First-principles data

NbW<sub>4</sub>CrN<sub>6</sub> (#187), V<sub>N</sub><sup>0</sup> (next to 6 W), 48-atom supercell | OFR2 (remark: not the ground state; doubtful: the cells may differ in a second way, such as a distortion that only some of them made, so their differences needn't come from the stated change) | density of states within about 0.4 eV of the Fermi energy: 0.453 states/eV per atom | spin polarisation near the Fermi level: 21.59 % | net μ<sub>spin</sub> per cell: 8.566 μ_B | maximum site-projected spin moment: 2.075 μ_B
VIr3 (Pm-3m), Cd substituting for V, 1 in 8 | DFT-HSE06 | density of states within about 0.4 eV of the Fermi energy: 0.396 states/eV per atom